* Co5Si2B in I4/mcm: r2SCAN unit-cell volume 317.4 Å³, number of atoms in the cell 32
* rhombohedral Ba3ScRuO6 in R-3c: r2SCAN volume of the conventional unit cell (hexagonal axes) 1022 Å³, number of atoms in the cell 66
* tetragonal Ag2HgGeTe4 in I-42m: LDA cell volume V 485.9 Å³, number of formula units Z 2
* monoclinic BiGaCrO5 in C2/c: r2SCAN+U unit cell volume (Z = 4) 385.9 Å³, volume per atom 12.06 Å³
* orthorhombic LuThPt2 in Amm2: r2SCAN unit cell volume (8 atoms) 181.4 Å³, volume per atom 22.68 Å³
* cubic RbKNaBi in F-43m: PBEsol unit-cell volume 569.0 Å³, number of atoms in the cell 16
* PtAuBi2 in P-3m1: WC volume of the unit cell 96.24 Å³, number of atoms in the cell 4
* NbRh in P2/m: MACE-MPA-0 (machine-learned potential) unit-cell volume (Z = 3) 96.37 Å³, volume per atom 16.06 Å³
* trigonal SnSi5C3Ge3 in P3m1: PET-OMat-S (machine-learned potential) unit cell volume 187.6 Å³, number of formula units Z 1
* monoclinic C14Cl2F8 in P2_1/c: r2SCAN+D4 conventional cell volume (Z = 2) 591.4 Å³
* orthorhombic Sm2Al6H in Amm2: r2SCAN cell volume V (Z = 2) 328.5 Å³
* tetragonal CaMgBi in I4/mmm: PBEsol cell volume V 330.6 Å³, number of formula units Z 4
* monoclinic Zn16Ta7SbN24 in Pm: r2SCANh volume of the conventional unit cell (48 atoms) 604.3 Å³
* tetragonal NbMoIr2Al4 in P-4m2: r2SCAN+SOC unit-cell volume 120.8 Å³, number of formula units Z 1
* orthorhombic Y3AuO in Cmcm: r2SCAN+rVV10 cell volume 420.0 Å³, number of formula units Z 4
* HfScRh2Cu2Si4 in C222: HSEsol+SOC volume of the conventional unit cell (Z = 2) 287.7 Å³
* monoclinic Sr2Sb2O2Te3 in C2/m: r2SCAN+rVV10 unit cell volume (18 atoms) 484.9 Å³, volume per atom 26.94 Å³
* tetragonal TiFe2C in P4/nmm: r2SCAN+rVV10 unit cell volume 89.36 Å³, number of atoms in the cell 8
* triclinic Na2H6SeSO10 in P1: r2SCAN+D4 unit cell volume 217.6 Å³, number of atoms in the cell 20
* Ag2ZnSiSe3S in Cm: HSE06+D3 volume of the conventional unit cell 358.4 Å³, number of atoms in the cell 16
* tetragonal Nb5Co in P4/mmm: r2SCAN unit cell volume (Z = 1) 99.91 Å³, volume per atom 16.65 Å³
* rhombohedral Fe2PI in R-3m: MACE-MPA-0 (machine-learned potential) unit-cell volume (hexagonal axes, Z = 3) 208.7 Å³
* monoclinic BaSbAs2 in C2/m: r2SCAN+rVV10 volume of the conventional unit cell 473.9 Å³, number of formula units Z 4, volume per atom 29.62 Å³
* tetragonal TaTi2WMo2 in P4/mmm: EAM (force field) cell volume 99.13 Å³, number of formula units Z 1